Benchmark for pyrite-type NiS2 (Pa-3)

Entropy at 300 K
- calculated, r²SCAN: 78.99 J/(K mol NiS2)
- calculated, GGA-PBEsol: 77.61 J/(K mol NiS2)
- calculated, PET-OMAD-S (machine-learned potential): 77.91 J/(K mol NiS2)
- experiment: 72 J/(mol K) (standard entropy, 298 K)